First-principles data

SrAgAlF6 (space group P-31c), holes / HSE06 + SOC (remark: The holes are so heavy that they may hop rather than move in bands, which the calculation assumes) / Seebeck coefficient S at room temperature and doping concentration 1e+18 cm⁻³: 834 μV K⁻¹ / Seebeck coefficient S at room temperature and doping concentration 1e+19 cm⁻³: 636 μV K⁻¹ / Seebeck coefficient S at room temperature and doping concentration 1e+20 cm⁻³: 437 μV K⁻¹ / Seebeck coefficient S at room temperature and doping concentration 1e+21 cm⁻³: 238 μV K⁻¹
CuTa2F12 (space group #2) / r2SCAN+U+rVV10 / magnetic moment: 0.07 μB/atom
Cs2Pa3NpO12 (space group R-3m), 237Np Mössbauer spectrum / DFT-r2SCAN / Np isomer shift δ (vs. NpAl2): -84 mm/s / Mössbauer quadrupole coupling of neptunium: 18.82 mm/s / Np-site V_zz: 9.62 ×10²¹ V/m² / η of the EFG at Np: 0.00
Y2CSb (space group #194) / DFT-r2SCAN / Fermi-level density of states: 0.28 per eV per atom